DFT results

optB88-vdW predicts that NbPS (Immm) has a conventional cell volume of 200.6 Å³ and a number of formula units Z of 4.
PBEsol gives KLiCrO$_{4}$ (I$\bar{4}$) a conventional cell volume (14 atoms) of 243.6 Å³.
PET-OMat-S (machine-learned potential) gives In (Pm$\bar{3}$n) a conventional cell volume of 225.6 Å³ and a number of atoms in the cell of 8.
r2SCAN gives Y$_{4}$FeZn (C2/c) a conventional cell volume (Z = 4) of 627.6 Å³.
optB88-vdW predicts that CaZnCu4O6 (Pmm2) has a conventional cell volume (12 atoms) of 134.9 Å³ and a volume per atom of 11.24 Å³.
r2SCAN predicts that ZrTiRh$_{6}$ (P6$_{3}$/mmc) has a conventional cell volume of 233.6 Å³ and a number of formula units Z of 2.
r2SCAN predicts that Co$_{3}$Ni (C2/m) has a conventional cell volume (Z = 2) of 85.44 Å³.
HSE06 gives Hg$_{3}$Zn$_{2}$S$_{5}$ (Cm) a conventional cell volume of 468.0 Å³ and a number of formula units Z of 2.
r2SCAN+rVV10 predicts that LaAg3SnO5 (I4/mmm) has a conventional cell volume of 624.0 Å³ and a number of formula units Z of 4.
r2SCAN predicts that AgAl$_{3}$ (I4/mmm) has a conventional cell volume (Z = 2) of 132.0 Å³.
r2SCAN gives Mn$_{3}$Se$_{4}$ (Fd$\bar{3}$m) (remark: not the ground state) a conventional cell volume (56 atoms) of 1256 Å³.
PBEsol predicts that BaAuO$_{2}$ (Cmmm) (remark: doubtful: two programs disagree under PBEsol) has a conventional cell volume (Z = 4) of 276.7 Å³ and a volume per atom of 17.29 Å³.
r2SCAN+rVV10 gives C18H14N4O2 (P-1) a conventional cell volume of 341.6 Å³ and a number of formula units Z of 1.
PBEsol gives Ti$_{2}$CoCu (P4/mmm) a conventional cell volume of 52.91 Å³ and a number of formula units Z of 1.
PBEsol gives FeVO$_{4}$ (Cmmm) a conventional cell volume of 109.5 Å³ and a number of formula units Z of 2.
r2SCAN gives YFe$_{2}$SiC (Cmcm) a conventional cell volume (20 atoms) of 271.4 Å³.
rVV10 predicts that C26H28N4O2 (P21/c) has a conventional cell volume (120 atoms) of 1064 Å³ and a volume per atom of 8.867 Å³.
r2SCAN predicts that LiCrGeO$_{4}$ (P4$_{1}$22) has a conventional cell volume of 275.8 Å³ and a number of formula units Z of 4.
PBEsol gives BaSnO$_{2}$S (P4/mmm) a conventional cell volume of 89.23 Å³, a number of formula units Z of 1 and a volume per atom of 17.85 Å³.
r2SCAN predicts that ScS (P$\bar{6}$m2) has a conventional cell volume of 36.37 Å³ and a number of formula units Z of 1.
rMS-RPBEl gives Rh$_{4}$Sn$_{3}$Pb$_{5}$ (P$\bar{4}$3m) a conventional cell volume of 277.9 Å³, a number of atoms in the cell of 12 and a volume per atom of 23.16 Å³.
PET-MAD-S 1.6 (machine-learned potential) predicts that AuCu$_{4}$Sn (F$\bar{4}$3m) has a conventional cell volume of 339.8 Å³, a number of atoms in the cell of 24 and a volume per atom of 14.16 Å³.
r2SCAN+rVV10 gives TlBaBr3 (Pnma) a conventional cell volume (Z = 4) of 712.6 Å³ and a volume per atom of 35.63 Å³.
r2SCAN+U+rVV10 predicts that Ag$_{2}$CuV$_{2}$F$_{14}$ (P2$_{1}$) has a conventional cell volume of 478.8 Å³ and a number of atoms in the cell of 38.
r2SCAN predicts that K$_{2}$UTaO$_{6}$ (Fm$\bar{3}$m) has a conventional cell volume of 571.6 Å³, a number of atoms in the cell of 40 and a volume per atom of 14.29 Å³.
PBEsol gives Sr$_{2}$PdSiC$_{6}$ (R3m) a conventional cell volume (hexagonal axes) of 437.7 Å³ and a number of formula units Z of 3.
r2SCAN predicts that Y$_{3}$PdAg$_{2}$ (P4/mmm) has a conventional cell volume of 138.1 Å³ and a number of atoms in the cell of 6.
r2SCAN predicts that Nb$_{4}$CdC$_{2}$As (P$\bar{6}$m2) has a conventional cell volume of 121.3 Å³ and a number of atoms in the cell of 8.
r2SCAN predicts that Ag$_{2}$O (Ibam) has a conventional cell volume (Z = 8) of 396.7 Å³.
PBE gives MgCdZn$_{2}$O$_{4}$ (Amm2) a conventional cell volume (16 atoms) of 223.0 Å³.
PBE gives Y$_{2}$Sc$_{2}$AlN$_{5}$ (I4/mmm) a conventional cell volume of 249.9 Å³, a number of formula units Z of 2 and a volume per atom of 12.50 Å³.
HSE06+D3 predicts that Zn2P2SeS5 (P21/m) has a conventional cell volume of 390.0 Å³ and a number of atoms in the cell of 20.